- Sr7Ga16PoTe16Se16 (space group P1): HSEsol magnetic moment per atom 0.00 Bohr magnetons per atom
- LaRhAuSn2 (space group P4/nmm): DFT-r2SCAN ρ × λ (worst axis) 25.7 ×10⁻¹⁶ Ω m²
- Cd3TeO6 (space group R-3), holes: HSE06 + SOC Seebeck coefficient at 300 K and a carrier concentration of 1e+18 cm⁻³ 756 uV/K, Seebeck coefficient at 300 K and a carrier concentration of 1e+19 cm⁻³ 557 uV/K, Seebeck coefficient at 300 K and a carrier concentration of 1e+20 cm⁻³ 359 uV/K, Seebeck coefficient at 300 K and a carrier concentration of 1e+21 cm⁻³ 163 uV/K
- vysotskite (PdS) (space group P42/m), Pd migration by the vacancy mechanism, charge: 2, path: the easiest: r2SCAN on a learned potential's paths migration barrier 1.74 eV
- Ca2ZnAs2 (space group Ibam): r2SCAN shifted to the HSE06 gap theoretical offset of the absorption onset above the band gap 0.84 eV, photon energy at which the direct absorption coefficient reaches 10 μm⁻¹ 2.51 eV, direct contribution to the absorption coefficient at 589 nm 2.2 per μm, photovoltaic efficiency limit of a 0.5 μm film from direct optical transitions 12.3 %
- LuNi4B (space group P6/mmm), dilute B-site O (O_B): DFT-r2SCAN solution energy E_sol at solute saturation 4.62 eV, change in volume on solute incorporation 0.6 Å³ per solute atom
- β-Si3N4, interstitial O (O_i): PBE0 transition level ε(+1/0) measured from the VBM 0.46 eV
- Ca5MgZn4 (space group P4/mmm): DFT-r2SCAN ε2 at 3 eV excluding the intraband (Drude) term 5.3, ε2 at 5 eV excluding the intraband (Drude) term 3.3
- fluorite-type BaBr2 (space group Fm-3m): DFT-r2SCAN magnetic moment per atom 0.00 Bohr magnetons per atom
- BaPd4In6 (space group P-6m2): DFT-r2SCAN ⟨V_Bader⟩(Ba) 26.5 Å3, ⟨V_Bader⟩(Pd) 21.6 Å3, ⟨V_Bader⟩(In) 20.9 Å3
- K2CuBr5 (space group I4mm): r2SCAN+rVV10 K 3p orbital occupancy per atom 6.0, occupied K 3p band center relative to the valence band maximum -12.76 eV, Cu 3d orbital occupancy per atom 9.4, occupied Cu 3d band center relative to the valence band maximum -2.58 eV, Br 4p orbital occupancy per atom 5.5, occupied Br 4p band center relative to the valence band maximum -2.05 eV
- Ca2CuZn (space group P4/mmm): DFT-r2SCAN real part of the dielectric function at 633 nm -5.8, imaginary permittivity ε″ at 633 nm 5.2
- rhombohedral Sb2Se3: r2SCAN+rVV10 in-plane electron effective mass m*ab 0.14 m₀, me* along c 0.21 m₀ [expt.: Sb2Se3 (Pnma): electron mass 2.2 m_e]
- a-ZnO-Ga2O3 (30.7 mol% Ga2O3, balance ZnO): DFT-r2SCAN (remark: a learned potential made the glass) dielectric constant κ (static) 12.262
- Co2(SeO3)F2 (space group Pnma), temp. 600 K: r2SCAN+U cubic-to-harmonic force ratio in percent at classical thermal displacements 24, percentage contribution of four-phonon processes to the scattering of heat-carrying phonons 11, coherence contribution to lattice thermal conductivity in percent 23
- Ti3TaMn (space group C2/m): DFT-r2SCAN plasma energy ħω_p 3.23 eV, RMS Fermi velocity 2.54 ×10⁵ m/s, electrical resistivity times electron MFP 13.1 ×10⁻¹⁶ Ω m², min. plasma freq. 2.56 eV, max. plasma freq. 4.23 eV, product of resistivity and electron mean free path along the most favourable axis 8.00 ×10⁻¹⁶ Ω m²